[r2SCAN+rVV10] monoclinic Sr2OIBr [#12]: energy above the convex hull = 45 meV/atom, E_coh = 4.46 eV per atom, crystal density = 4.09 g/cm^3, energy of formation including the spin-orbit interaction = -2.519 eV per atom
[r2SCAN+rVV10] Rb8I3BrCl4 [R-3m]: energy above the convex hull = 18 meV/atom, E_coh = 3.12 eV per atom, crystal density = 3.30 g/cm^3, energy of formation including the spin-orbit interaction = -2.007 eV per atom
[r2SCAN+rVV10] tetragonal NH4(HF)4F [#88]: energy above the convex hull = 3 meV/atom, E_coh = 3.40 eV per atom, crystal density = 1.53 g/cm^3
[r2SCAN+U+rVV10] Sr2CaBi2Cu2O8 [Ccc2]: energy above the convex hull = 20 meV/atom, crystal density = 6.53 g/cm^3, energy of formation including the spin-orbit interaction = -1.928 eV per atom [lab value: Sr2CaBi2Cu2O8 (Bi-2212, I4/mmm): density = 6.5 g/cm³ (approximate value, X-ray density)]
[r²SCAN] monoclinic Na2NbOF5 [#8]: energy above the convex hull = 15 meV/atom, E_coh = 4.95 eV per atom, crystal density = 3.43 g/cm^3
[r²SCAN] rhombohedral CdReF6 (cadmium rhenium fluoride) [#148]: energy above the convex hull = 0.0 meV/atom, E_coh = 4.12 eV per atom, crystal density = 5.88 g/cm^3, energy of formation including the spin-orbit interaction = -2.376 eV per atom
[r2SCAN+U] MnFeV4O12 [C2]: energy above the convex hull = 8 meV/atom, crystal density = 3.38 g/cm^3
[r2SCAN+rVV10] triclinic C22H15Cl2O6P [#1]: energy above the convex hull = 253 meV/atom, E_coh = 5.24 eV per atom, crystal density = 1.56 g/cm^3
[r²SCAN] KRhP4O12 [C2/m]: energy above the convex hull = 0.0 meV/atom, E_coh = 5.13 eV per atom, crystal density = 2.89 g/cm^3
[r2SCAN+rVV10] orthorhombic KHg2AlS4 (potassium mercury aluminum sulfide) [#23]: energy above the convex hull = 33 meV/atom, E_coh = 3.16 eV per atom, crystal density = 4.91 g/cm^3, energy of formation including the spin-orbit interaction = -0.860 eV per atom
[r2SCAN+rVV10] orthorhombic Rb5O2I [#63]: energy above the convex hull = 67 meV/atom, E_coh = 2.64 eV per atom, crystal density = 3.67 g/cm^3, energy of formation including the spin-orbit interaction = -1.224 eV per atom
[r²SCAN] monoclinic Li2Hg2TeO6 [#12]: energy above the convex hull = 37 meV/atom, E_coh = 3.32 eV per atom, crystal density = 7.27 g/cm^3, energy of formation including the spin-orbit interaction = -1.185 eV per atom